DFT results

We ran GGA-PBEsol on the (10-12) surface of Y2InThN2 [P63/mmc] and found that its surface energy σ is 1.35 J/m^2.
We ran r²SCAN+U on the (100) surface of NiV2O6 [C2/c] (ending in 2 O over V and O) and found that its surface energy σ is 0.60 J/m^2.
When the (110) surface plane of Ta2Mo [I4/mmm] (4.5 Å film) is calculated with HSE (remark: doubtful: it includes the strain energy of another functional's geometry), the surface energy σ is 2.87 J/m^2.
We ran r²SCAN+U on the (100) surface of SrMo2O2(P2O7)2 [P21/c] (ending in O over half a plane of O, O, Mo and P) and found that its surface energy σ is 0.62 J/m^2.
When the (001) surface plane of K2Sc6Se6S3 [P2/m] is calculated with r²SCAN, the surface energy σ is 0.54 J/m^2.
We ran rev-vdW-DF2 on the (100) surface plane of LaIr2B2C [I4/mmm] (7.7 Å film) (remark: doubtful: it includes the strain energy of another functional's geometry) and found that its surface energy σ is 2.28 J/m^2.
When the (121) surface plane of LiSrAgSiS4 [I-4] is calculated with r²SCAN+rVV10, the surface energy σ is 0.68 J/m^2.
We ran PET-OMat-S (machine-learned potential) on the (010) surface plane of Ag2GeS3 [Imm2] (11.6 Å film) and found that its surface energy σ is 0.16 J/m^2.
When the (131) surface plane of HfTi2Ge [Cmcm] is calculated with GGA-PBEsol, the surface energy σ is 2.04 J/m^2.
We ran r²SCAN on the (211) surface of ZrCu4Ag [F-43m] and found that its surface energy σ is 1.85 J/m^2.
We ran r²SCAN on the (111) surface plane of HfAu2Zn [Fm-3m] and found that its surface energy σ is 1.27 J/m^2.
We ran r²SCAN on the (110) surface plane of FeCo4Ni4 [I4/mmm] and found that its surface energy σ is 2.47 J/m^2.